Calculated properties

crystal & space group & system & theory & result \\
\hline
Cd2SeTe & P3m1, #156 & +3% shear deformation between [0001] and [11-20] & PBEsol & strain energy per atom 1.025 meV per atom; shearing stress 0.352 GPa \\
Yb-Hg-Sn compound YbHgSn & P63mc, #186 & biaxially strained by +2% in the (0001) plane & HSE03 & strain energy per atom 7.811 meV per atom; mean biaxial stress (tension positive) 2.182 GPa \\
wurtzite BP & - & +1.6% uniaxial strain parallel to [11-20] & PET-OMat-S (machine-learned potential) & strain energy per atom 3.340 meV per atom; σ_uniaxial (tensile > 0) 5.687 GPa \\
Cd3CaO4 (cadmium calcium oxide) & Cmmm, #65 & biaxially strained by +0.5% in the (001) plane & MS-B86bl & strain energy per atom 0.370 meV per atom; mean biaxial stress (tension positive) 0.972 GPa \\
Ag2HgSiSe2Te2 & Pm, #6 & -2.4% uniaxial strain parallel to [001] & MACE-MPA-0 (machine-learned potential) & strain energy per atom 1.718 meV per atom; σ_uniaxial (tensile > 0) -0.746 GPa \\
TaHf7N4 (tantalum hafnium nitride) & P3m1, #156 & biaxially strained by -0.8% in the (0001) plane & PET-OMat-S (machine-learned potential) & strain energy per atom 2.268 meV per atom; mean biaxial stress (tension positive) -3.013 GPa \\
Ag2AsS3 & Imm2 & -1.5% biaxial strain in the (100) plane & LDA & strain energy per atom 2.975 meV per atom; mean biaxial stress (tension positive) -1.450 GPa \\
Pt2SnGeSe2 & P21 & -3% biaxial strain in the (001) plane & MACE-MPA-0 (machine-learned potential) & strain energy per atom 24.68 meV per atom; mean biaxial stress (tension positive) -6.883 GPa \\
CS2 & Cmce, #64 & biaxially strained by +3% in the (010) plane & rVV10 & strain energy per atom 1.278 meV per atom; mean biaxial stress (tension positive) 0.286 GPa \\